DFT results

r2SCAN+U run on hollandite TiO2 [I4/m] finished: cell volume V = 309.4 Å³, number of formula units Z = 8
PET-MAD-S 1.6 (machine-learned potential) run on Pt2CuAl [Cmmm] finished: volume of the unit cell = 110.7 Å³, number of atoms in the cell = 8
DFT-r2SCAN run on Cu3Au5 [#139] finished: conventional cell volume = 250.4 Å³, number of atoms in the cell = 16, volume per atom = 15.65 Å³
BLYP run on LaAgO2 [#194] finished: unit cell volume (8 atoms) = 164.1 Å³, volume per atom = 20.52 Å³
DFT-PBEsol run on Hf2ZrVO8 [#25] finished: unit cell volume = 231.8 Å³, number of formula units Z = 1, volume per atom = 19.32 Å³
r2SCAN+rVV10 run on KTiO3 [#99] finished: unit cell volume = 72.93 Å³, number of atoms in the cell = 5
r2SCAN-L run on Ca2PtGaO6 [#148] finished: unit-cell volume (hexagonal axes, 30 atoms) = 343.4 Å³
DFT-PBE run on Ta3Nb4P7 [#12] finished: unit cell volume = 453.3 Å³, number of formula units Z = 2
r2SCAN+D3(BJ)-ATM run on RbNaAuBi [#40] finished: volume of the unit cell = 527.4 Å³, number of atoms in the cell = 16
MS-PBEl run on SrCuBiF [#129] finished: conventional cell volume = 176.9 Å³, number of formula units Z = 2
SCAN run on ordered RbZn0.5Cd0.5As [#115] finished: volume of the conventional unit cell = 165.7 Å³, number of atoms in the cell = 6, volume per atom = 27.62 Å³
rev-vdW-DF2 run on CBrN [#44] finished: unit cell volume = 142.9 Å³, number of atoms in the cell = 6
HISS+SOC run on MgTe2 [#58] finished: unit cell volume = 181.0 Å³, number of atoms in the cell = 6, volume per atom = 30.17 Å³
DFT-r2SCAN run on Sc2BiP [#166] finished: volume of the unit cell (hexagonal axes, 12 atoms) = 270.8 Å³, volume per atom = 22.57 Å³
DFT (LDA) run on Al2AsSb [#115] finished: unit cell volume = 102.1 Å³, number of formula units Z = 1, volume per atom = 25.52 Å³
DFT-r2SCAN run on L12 ScGa3 [#221] finished: conventional cell volume = 67.64 Å³, number of atoms in the cell = 4
PET-OMat-S (machine-learned potential) run on B2AsN [#115] finished: volume of the conventional unit cell = 38.96 Å³, number of formula units Z = 1
DFT-r2SCAN run on MgLaNi2Ga2 [#164] finished: conventional cell volume (6 atoms) = 108.1 Å³
revTPSS run on SrBi2O6 [#162] finished: volume of the conventional unit cell (Z = 1) = 147.2 Å³
MACE-MPA-0 (machine-learned potential) run on NbNi2Cu [#139] finished: volume of the conventional unit cell = 102.5 Å³, number of formula units Z = 2, volume per atom = 12.82 Å³
DFT-PBE run on CsPb2I2Cl3 [#15] finished: cell volume = 1184 Å³, number of atoms in the cell = 32, volume per atom = 36.99 Å³
r2SCAN+rVV10 run on TlGa4I5 [#71] finished: unit cell volume (Z = 2) = 718.2 Å³
PET-MAD-S 1.6 (machine-learned potential) run on Mg2La3In4 [#12] finished: cell volume V (Z = 2) = 503.6 Å³
MACE-MPA-0 (machine-learned potential) run on Al2Sc5N7 [#119] finished: volume of the unit cell (Z = 2) = 374.2 Å³